## cubic TiNiSn (110)/cubic CdS (110) heterostructure
r2SCAN+rVV10 with HSE06 band edges results
valence band lineup (film measured from the substrate): 1.54 eV
conduction band lineup (film measured from the substrate): 0.0245 eV

## NiGe/CdSe (000-1)
r2SCAN meta-GGA results
areal energy density of the interface: 1.15 J/m^2

## CaIn2O4 (Cmcm), conduction electrons
HSE06+SOC results
S at carrier concentration 1e+18 cm⁻³ and T = 600 K: -415 uV/K
S at carrier concentration 1e+19 cm⁻³ and T = 600 K: -224 uV/K
S at carrier concentration 1e+20 cm⁻³ and T = 600 K: -75 uV/K

## CsCl-type FeSi
r2SCAN meta-GGA results
temperature coefficient of resistance (TCR) at 300 K: 0.38 % per K
ρ(77 K): 1.9 μΩ-cm
lowest 8 nm nanowire resistivity among the three axes at 300 K: 86 μΩ-cm
current-weighted MFP at 300 K: 69 nm
τ_Drude (300 K): 79 fs
electronic thermal conductivity from the Wiedemann–Franz law at 300 K: 59 W/m·K

## Fm-3m NaCl(110) on I-42d CuGaS2(101)
r2SCAN+rVV10 with HSE06 band edges results
valence band lineup (film measured from the substrate): -3.87 eV
conduction band lineup (film measured from the substrate): 0.631 eV

## Bi3AsTe3 (P21/m), (001)-oriented surface, terminated by BiAsTe over Bi, from the bulk band edges
HSE06 hybrid DFT results
VBM depth below vacuum: 4.89 eV

## Pt4GaSn (P4/mmm), Cd at the Ga position (Cd_Ga), 1 out of 4
DFT (PBEsol) results
electronic density of states near the Fermi level (within about 0.4 eV): 0.385 states/eV per atom

## Li4MnRhO6 (C2)
r2SCAN+U shifted to the HSE06 gap results
nc(589 nm): 2.35
refractive index along a* (λ = 589 nm): 2.75
index of refraction for b-polarized light (589 nm): 2.74

## BaCuTaSe4 (P21/m)
r2SCAN+rVV10 results
energy spacing of the two uppermost valence bands: 0.35 eV

## Yb2CdSe4 (Fd-3m)
HSE06 hybrid DFT results
calculated energy band gap: 1.44 eV

## Li2FeSiO4 (Pmn21)
r2SCAN+U results
largest spin magnetic moment in an atom-centered sphere: 3.34 μ_B
energy of the lowest competing magnetic order relative to the lowest altermagnetic order: -3.6 meV per magnetic atom

## Tm2O2(CN2) (P-3m1), conduction electrons
r2SCAN+SOC results
peak thermoelectric power factor per relaxation time at 600 K for a thermopower magnitude of 100 μV/K or more: 11 ×10¹⁰ W/(m K² s)
peak thermoelectric power factor per relaxation time at 900 K for a thermopower magnitude of 100 μV/K or more: 24 ×10¹⁰ W/(m K² s)

## AgS (Cmcm)
r2SCAN meta-GGA results
reflection dip wavelength λ_dip: 530 nm
reflectivity at the dip: 10 %

## Ni2AsSe3 (P-3m1)
r2SCAN+rVV10 results
volume per atom: 17.4 Å³/atom

## NaCuZrTe2S (C2/m)
r2SCAN meta-GGA results
average QTAIM atomic volume of Na: 10.2 Å3
average QTAIM atomic volume of Cu: 14.6 Å3
average QTAIM atomic volume of Zr: 14.3 Å3
average QTAIM atomic volume of Te: 38.6 Å3
average QTAIM atomic volume of S: 30.6 Å3

## YCoIrB2 (I-4m2)
r2SCAN meta-GGA results
σ_abs/V for a small spherical nanoparticle in water at λ = 400–700 nm: 18 μm²/μm³
σ_abs/V for a small spherical nanoparticle in water at λ = 700–1350 nm: 7.4 μm²/μm³

## Hf3Ni4Sb4 (I-42m), p-type transport
r2SCAN+SOC results
remark: The undoped crystal's own electrons and holes change the coefficient by 10 μV/K or more up to 10¹⁸ per cm³ at 600 K and up to 10¹⁹ at 900 K, and the second set's often at heavier doping and lower temperature too. Those values, of which some even have their sign reversed, hang on the gap, and on giving electrons and holes the same relaxation time. HSE06 gives these bands a gap of 0.84 eV
maximum PF/τ at 300 K: 28 ×10¹⁰ W/(m K² s)
maximum PF/τ at 600 K: 54 ×10¹⁰ W/(m K² s)
maximum PF/τ at 900 K: 66 ×10¹⁰ W/(m K² s)

## Sr2CaRhO6 (Fm-3m)
r2SCAN meta-GGA results
splitting between the top valence band and the next same-spin band: 0.13 eV

## In5P3Sb2 (Imm2)
DFT (PBEsol) results
lowest zone-center optical phonon frequency (negative if imaginary): 32.97 1/cm
mean phonon thermal conductivity κph at a temperature of 300 K: 9.601 W/m·K
average lattice thermal conductivity of the isotopically pure crystal at 300 K: 9.627 W/m·K

## Ca3LaZn4 (P4/mmm)
r2SCAN meta-GGA results
bandwidth of hyperbolic dispersion: 0.00 eV
mean ε2 over 800–2500 nm (interband only, no Drude term): 36

## Ir3Zn (R-3m)
DFT (PBEsol) results
elastic shear modulus: 133 GPa
Young modulus: 349 GPa

## amorphous In78Al13Si9 oxide
r2SCAN+rVV10 results
remark: a learned potential made the glass
ε∞: 3.99
zero-frequency dielectric constant: 14.6

## Rh5Be7 (Immm)
r2SCAN meta-GGA results
σ_abs/V for a small spherical nanoparticle in water at λ = 400–700 nm: 15 μm²/μm³
σ_abs/V for a small spherical nanoparticle in water at λ = 700–1350 nm: 6.6 μm²/μm³

## ordered Mg0.25Cd0.75Te (P-43m), Nd at the Cd position (Nd_Cd)
HSE06 hybrid DFT results
remark: 4f levels left out
(0/+1) level relative to the valence band maximum: 1.98 eV
(0/+1) level's depth below the conduction band minimum: 0.02 eV